Simulation summary

We ran DD-RSH-CAM on C on O's site in Y3ONS2 (space group C2/m) (remark: further charges may be stable) and found that its E(+4/+3) - E_VBM is 1.59 eV, its E_CBM - E(+4/+3) is 2.22 eV, its E(+3/−1) - E_VBM is 2.53 eV, its E_CBM - E(+3/−1) is 1.28 eV, its E(−1/−2) - E_VBM is 3.10 eV and its E_CBM - E(−1/−2) is 0.70 eV.
We ran HSE06 on the O vacancy (VO) in BaGe4O9 (space group #150) (at (x, y, z) = (0.25, 0.51, 0.33), Wyckoff 6g) (remark: further charges may be stable; The perfect crystal gains by a distortion that a defect or a carrier set off in another calculation, so it is probably unstable at 0 K, and these numbers are for the undistorted form) and found that its E(+2/0) - E_VBM is 2.86 eV and its E_CBM - E(+2/0) is 2.40 eV.
We ran HSE06 on the Au-Ga pair (AuSi–GaSi) in diamond cubic Si (remark: at or just beyond a band edge in HSE06) and found that its E(+2/+1) - E_VBM is -0.10 eV and its E_CBM - E(+2/+1) is 1.24 eV.
We ran DD-RSH-CAM on a substitutional N impurity at the O site (NO) in UBa2Na2O2S4 (space group #2) (remark: further charges may be stable) and found that its E(0/−1) - E_VBM is 0.91 eV and its E_CBM - E(0/−1) is 2.75 eV.
We ran DD-RSH-CAM on a substitutional Co impurity at the Ge site (CoGe) in CdAg2GeTeSe3 (space group #8) and found that its E(−1/−2) - E_VBM is 0.55 eV and its E_CBM - E(−1/−2) is 0.37 eV.
We ran r²SCAN+rVV10 with HSE06 band edges on a substitutional O impurity at the S site (OS) in InSiS3 (space group #12) (Wyckoff position 4i (0.31, 0, 0.11)) (remark: further charges may be stable) and found that its E(+2/0) - E_VBM is 0.52 eV and its E_CBM - E(+2/0) is 1.77 eV.
We ran HSE06 on the Ag self-interstitial (Ag_i) in Ag10Si3S11 (space group #2) and found that its E(+1/0) - E_VBM is 1.98 eV and its E_CBM - E(+1/0) is 0.03 eV.
We ran r²SCAN with HSE06 band edges on As on Ge's site in Sr2GeO4 (space group Pna21) (site 4a at 0.02 0.27 0.65) and found that its E(+1/−1) - E_VBM is 3.91 eV and its E_CBM - E(+1/−1) is 1.56 eV.
When a substitutional Pb impurity at the Bi site (PbBi) in Bi2BaO4 (space group #12) (Wyckoff position 4i (0.1, 0, 0.81)) is calculated with HSE06, the E(+1/0) - E_VBM is 0.74 eV, the E_CBM - E(+1/0) is 2.98 eV, the E(0/−1) - E_VBM is 0.95 eV and the E_CBM - E(0/−1) is 2.77 eV.
We ran HSE06 on a substitutional N impurity at the O site (NO) in K2NiF4-type SnSr2O4 (space group #139) (multiplicity 4, Wyckoff letter c, fractional position 0, 0.5, 0) and found that its E(0/−1) - E_VBM is 2.00 eV and its E_CBM - E(0/−1) is 2.51 eV.
When the Te self-interstitial (Te_i) in ordered ZnTe0.5Se0.5 (space group #156) is calculated with HSE06 (remark: further charges may be stable), the E(+2/0) - E_VBM is 0.11 eV and the E_CBM - E(+2/0) is 1.39 eV.
When a substitutional Al impurity at the Si site (AlSi) in ordered BeGe0.5Si0.5P2 (space group #82) is calculated with HSE06, the E(0/−1) - E_VBM is 0.06 eV and the E_CBM - E(0/−1) is 1.52 eV.
When the Mg-S pair (MgHf–SO) in monoclinic HfO2 (space group #14) is calculated with HSE06, the E(+2/0) - E_VBM is 2.53 eV, the E_CBM - E(+2/0) is 3.16 eV, the E(0/−2) - E_VBM is 2.60 eV and the E_CBM - E(0/−2) is 3.09 eV.
We ran r²SCAN with HSE06 band edges on Zr on Sc's site in SrCuScS3 (space group Cmcm) (remark: further charges may be stable) and found that its E(+1/0) - E_VBM is 1.56 eV and its E_CBM - E(+1/0) is 0.33 eV.
When Fe on Al's site in wurtzite AlN (space group P63mc) is calculated with r²SCAN with HSE06 band edges, the E(+2/+1) - E_VBM is 0.35 eV, the E_CBM - E(+2/+1) is 5.25 eV, the E(+1/0) - E_VBM is 0.99 eV, the E_CBM - E(+1/0) is 4.61 eV, the E(0/−1) - E_VBM is 3.74 eV and the E_CBM - E(0/−1) is 1.86 eV. As measured, AlN (P63mc) has a defect level above the valence band of 3 eV (polycrystal, for Fe, acceptor, (-/0) transition, photoluminescence excitation spectroscopy) and a defect level above the valence band of 3 eV (polycrystal, for Fe, acceptor, (-/0) transition, Al site, PL excitation spectroscopy).
We ran r²SCAN with HSE06 band edges on a substitutional Si impurity at the Sb site (SiSb) in tetragonal double perovskite GaSr2SbO6 (remark: further charges may be stable) and found that its E(0/−1) - E_VBM is 1.40 eV and its E_CBM - E(0/−1) is 1.84 eV.